Simulation summary

PdRuSb6 (#12) by r2SCAN+rVV10 => energy above the convex hull 0.0 meV atom⁻¹, cohesive energy E_c 3.77 eV/atom, density of states at the Fermi energy 0.014 per eV per atom, bare linear specific-heat coefficient γ_b 0.24 mJ/(mol K²), density 7.67 g/cc, heat of formation with spin-orbit effects included -0.273 eV/atom
LiMgPtSc (#216) by r2SCAN => energy above the convex hull 21 meV atom⁻¹, cohesive energy E_c 3.97 eV/atom, density of states at the Fermi energy 0.95 per eV per atom, bare linear specific-heat coefficient γ_b 9.00 mJ/(mol K²), density 6.60 g/cc, heat of formation with spin-orbit effects included -0.714 eV/atom
Ni2O15P5 (#13) by r2SCAN+U => energy above the convex hull 70 meV atom⁻¹, density of states at the Fermi energy 0.34 per eV per atom, bare linear specific-heat coefficient γ_b 17.6 mJ/(mol K²), density 3.22 g/cc
NbTa14Ti (#65) by r2SCAN => energy above the convex hull 21 meV atom⁻¹, cohesive energy E_c 7.64 eV/atom, density of states at the Fermi energy 1.29 per eV per atom, bare linear specific-heat coefficient γ_b 48.5 mJ/(mol K²), density 15.43 g/cc, heat of formation with spin-orbit effects included 0.009 eV/atom
CaRhAl4 (Pmma) by r2SCAN => energy above the convex hull 26 meV atom⁻¹, cohesive energy E_c 4.29 eV/atom, density of states at the Fermi energy 0.25 per eV per atom, bare linear specific-heat coefficient γ_b 3.48 mJ/(mol K²), density 3.77 g/cc
Nb3Si4Zr2 (#14) by r2SCAN => energy above the convex hull 0.0 meV atom⁻¹, cohesive energy E_c 6.41 eV/atom, density of states at the Fermi energy 0.32 per eV per atom, bare linear specific-heat coefficient γ_b 6.84 mJ/(mol K²), density 6.34 g/cc
Sn2Sr5 (#15) by r2SCAN => energy above the convex hull 54 meV atom⁻¹, cohesive energy E_c 2.80 eV/atom, density of states at the Fermi energy 0.30 per eV per atom, bare linear specific-heat coefficient γ_b 4.90 mJ/(mol K²), density 3.78 g/cc, heat of formation with spin-orbit effects included -0.593 eV/atom
AuCa2Rh (#123) by r2SCAN => energy above the convex hull 49 meV atom⁻¹, cohesive energy E_c 3.84 eV/atom, density of states at the Fermi energy 0.26 per eV per atom, bare linear specific-heat coefficient γ_b 2.44 mJ/(mol K²), density 7.33 g/cc, heat of formation with spin-orbit effects included -0.576 eV/atom
GaGe2La6 (#71) by r2SCAN => energy above the convex hull 65 meV atom⁻¹, cohesive energy E_c 4.41 eV/atom, density of states at the Fermi energy 0.64 per eV per atom, bare linear specific-heat coefficient γ_b 13.59 mJ/(mol K²), density 6.27 g/cc
Co2In2IrSc5 (#127) by r2SCAN => energy above the convex hull 136 meV atom⁻¹, cohesive energy E_c 4.62 eV/atom, density of states at the Fermi energy 0.53 per eV per atom, bare linear specific-heat coefficient γ_b 12.6 mJ/(mol K²), density 6.74 g/cc, heat of formation with spin-orbit effects included -0.465 eV/atom
YMgAu6 (C2/m) by r2SCAN => energy above the convex hull 38 meV atom⁻¹, cohesive energy E_c 3.84 eV/atom, density of states at the Fermi energy 0.33 per eV per atom, bare linear specific-heat coefficient γ_b 6.24 mJ/(mol K²), density 14.43 g/cc, heat of formation with spin-orbit effects included -0.550 eV/atom
B6YZr2 (#191) by r2SCAN => energy above the convex hull 18 meV atom⁻¹, cohesive energy E_c 6.75 eV/atom, density of states at the Fermi energy 0.17 per eV per atom, bare linear specific-heat coefficient γ_b 3.60 mJ/(mol K²), density 5.72 g/cc
ordered Hf0.5Zr0.5 (#12) by r2SCAN => energy above the convex hull 35 meV atom⁻¹, cohesive energy E_c 6.01 eV/atom, density of states at the Fermi energy 0.70 per eV per atom, bare linear specific-heat coefficient γ_b 1.65 mJ/(mol K²), density 9.77 g/cc, heat of formation with spin-orbit effects included 0.011 eV/atom
AuBiTe2 (#166) by r2SCAN+rVV10 => energy above the convex hull 98 meV atom⁻¹, cohesive energy E_c 2.93 eV/atom, density of states at the Fermi energy 0.36 per eV per atom, bare linear specific-heat coefficient γ_b 3.40 mJ/(mol K²), density 9.77 g/cc, heat of formation with spin-orbit effects included -0.051 eV/atom
BiInPd4 (#12) by r2SCAN => energy above the convex hull 87 meV atom⁻¹, cohesive energy E_c 3.86 eV/atom, density of states at the Fermi energy 0.41 per eV per atom, bare linear specific-heat coefficient γ_b 5.76 mJ/(mol K²), density 11.73 g/cc, heat of formation with spin-orbit effects included -0.314 eV/atom
YVMnGe2 (I-4m2) by r2SCAN => energy above the convex hull 0.0 meV atom⁻¹, cohesive energy E_c 4.57 eV/atom, density of states at the Fermi energy 0.69 per eV per atom, bare linear specific-heat coefficient γ_b 8.05 mJ/(mol K²), density 6.28 g/cc